Simulation summary

r²SCAN predicts that SrCa2Te3 (space group C2/m) (ordered C2/m structure) has a volume of 34.3 Å³/atom.
MACE-MPA-0+D3(BJ) (machine-learned potential) predicts that Ca2SrCl6 (space group P-62m) (remark: without LO-TO splitting) has a top optical phonon of 246 cm-1.
r²SCAN+rVV10 predicts that RbInTe2 (space group I4/mcm) has an energy above hull of 0.0 meV/atom, a cohesive energy of 3.02 eV/atom, a density of 5.27 g/cm³ and a formation energy with spin-orbit coupling of -0.892 eV/atom.
r²SCAN gives Ti2AlB6 (space group P6/mmm) a nearest neighbours (B–B) of 1.73 Å, a nearest neighbours (Al–B) of 2.37 Å and a nearest neighbours (Ti–B) of 2.37 Å.
r²SCAN gives ScHf2Zn2 (space group Cmcm) an electrons per atom (filled shells, Sc 3d) of 2.0, a band centre from the Fermi level (filled shells, Sc 3d) of -1.62 eV, an electrons per atom (filled shells, Hf 5d) of 3.4, a band centre from the Fermi level (filled shells, Hf 5d) of -1.74 eV, an electrons per atom (filled shells, Zn 3d) of 9.9 and a band centre from the Fermi level (filled shells, Zn 3d) of -7.35 eV.
r²SCAN+rVV10 gives the (10-13) surface plane of NaNbTe2 (space group P6_3/mmc) (remark: perhaps lowered by a distortion) a surface energy of 0.69 J/m2.
r²SCAN+SOC predicts that holes in lithium trihydrogen selenite (space group Pc) has a highest power factor over relaxation time (300 K) of 7.4 ×10¹⁰ W/(m K² s), a highest power factor over relaxation time (600 K) of 12 ×10¹⁰ W/(m K² s) and a highest power factor over relaxation time (900 K) of 12 ×10¹⁰ W/(m K² s).
r²SCAN gives TiV2W5 (space group I4/mmm) a mean Bader basin volume (Ti) of 9.3 Å³, a mean Bader basin volume (V) of 10.4 Å³ and a mean Bader basin volume (W) of 18.2 Å³.